First-principles data

Q: What does r2SCAN give for Ca₄SbAsO (No. 107) (300 K)?
A: The κ_lat (a axis) is 3.9 W/m·K, the lattice contribution to the b-axis thermal conductivity is 3.9 W/m·K and the c-axis lattice thermal conductivity is 2.6 W/m·K.

Task: estimate the r2SCAN result for Bi₂S₂Se (No. 58).
Answer: CBM effective mass 0.18 m_e

Q: What does DD-r2SCANH with spin-orbit coupling give for W2TeS3 (Pm)?
A: The calculated bandgap energy is 1.23 eV.

Task: estimate the r2SCAN result for Sr2Ir4GaGe3 (P-4m2).
Answer: Ge 4s orbital occupancy per atom 1.5, band center ε_4s − E_F of occupied Ge states -9.46 eV, Ge 4p orbital occupancy per atom 2.9 and band center ε_4p − E_F of occupied Ge states -4.01 eV

Task: estimate the PBEsol+DMFT at 600 K with a fixed double counting, paramagnetic result for BeCo₂ (No. 62).
Answer: paramagnetic DMFT band gap 0.0 eV, mass enhancement m*/m from DFT+DMFT 1.93, γ per formula unit (DMFT) 36.1 mJ/(mol K²), maximum DMFT instantaneous local moment √⟨m_z²⟩ 1.50 μB and largest screened local moment along one axis from paramagnetic DMFT 0.63 μB

Q: What does PBEsol give for TaMgSb (No. 129) (fixed MgHfSb cell)?
A: The electronic DOS in a window of about ±0.2 eV centered on the Fermi energy is 0.812 states/eV per atom, the isotropically averaged Drude plasma energy is 3.263 eV, the unscreened plasma energy in the basal plane is 3.774 eV, the ħω_p,c is 1.856 eV, the mean ρ_0 × λ over crystal directions is 14.83 10⁻¹⁶ Ω m² and the product of resistivity and electron mean free path in the ab plane is 11.36 10⁻¹⁶ Ω m².

Task: estimate the r2SCAN result for Ga₂Sr₅ (No. 15).
Answer: V/N 40.6 Å³ per atom

Task: estimate the HSE06 result for Ga3AlSb4 (P-43m).
Answer: calculated bandgap energy 1.02 eV

Task: estimate the r2SCAN+rVV10 result for rhombohedral NaScO₂(101̄4) with a cubic BP(100) overlayer.
Answer: closest atomic contact across the interface 1.36 Å and interface dipole potential 2.31 eV

Task: estimate the a dielectric-dependent hybrid with spin–orbit coupling result for a KTaₓSb₁₋ₓO₃ (x = 0.75)/Sr₀.₅Ca₀.₅Sn₀.₂₅Ti₀.₇₅O₃ heterostructure (substrate: K₀.₅Ag₀.₅TaO₃(001)).
Answer: hole barrier from KTa₀.₇₅Sb₀.₂₅O₃ into Sr₀.₅Ca₀.₅Sn₀.₂₅Ti₀.₇₅O₃ -0.416 eV, calculated bandgap of KTa₀.₇₅Sb₀.₂₅O₃ 4.18 eV and calculated bandgap of Sr₀.₅Ca₀.₅Sn₀.₂₅Ti₀.₇₅O₃ 3.94 eV

Q: What does r2SCAN+rVV10 shifted to the HSE06 gap give for NaZn(OH)₃·3H₂O (No. 2)?
A: The photon energy at which the direct absorption coefficient reaches 1 μm⁻¹ is 5.73 eV, the calculated absorption onset energy minus bandgap is 0.11 eV, the photon energy at which the direct absorption coefficient reaches 10 μm⁻¹ is 6.50 eV, the α_dir(589 nm) is 0.00 per μm and the ideal solar conversion efficiency of a 0.5 micron thick PV cell without phonon-assisted absorption is 0.0 %.

Q: What does r2SCAN+U give for CoSr₂O₂Cl₂ (No. 139) (300 K)?
A: The κ_L is 3.9 W/m·K, the isotopically pure lattice thermal conductivity is 3.9 W/m·K, the polycrystalline lattice thermal conductivity (100 nm grain size) is 3.1 W/m·K, the phonon thermal diffusivity is 1.9 mm²/s, the C_V per unit volume is 2.08 MJ/(m³ K) and the anharmonic linewidth/frequency (heat-capacity-weighted, %) is 3.0.

Task: estimate the r2SCAN+rVV10 result for Au₂NiF₁₂ (No. 148).
Answer: ΔH_f -1.30 eV per atom

Q: What does HSE06 with spin–orbit coupling give for mobile electrons in In₃Bi₃S₈ (No. 166)?
A: The thermoelectric power (TEP) at 900 K with doping of 1e+18 per cubic centimetre is -9 uV/K, the thermoelectric power (TEP) at 900 K with doping of 1e+19 per cubic centimetre is -9 uV/K, the thermoelectric power (TEP) at 900 K with doping of 1e+20 per cubic centimetre is -8 uV/K and the thermoelectric power (TEP) at 900 K with doping of 1e+21 per cubic centimetre is -4 uV/K.

Q: What does r2SCAN+U give for MoCeLi₂O₄ (No. 119) (remark: One compound that might be among its lowest competing phases, LiCe9Mo16O35 (space group C2/m, with 61 atoms in its primitive cell), went uncalculated, so the energy above the hull may be too low)?
A: The energy above hull (E_hull) is 140 meV/atom.

Q: What does r2SCAN give for TiHfO₄ (No. 18) (300 K)?
A: The upper cut-off frequency enclosing 50% of the integrated spectral thermal conductivity κ(ω) is 63 cm-1 and the upper cut-off frequency enclosing 90% of the integrated spectral thermal conductivity κ(ω) is 208 cm-1.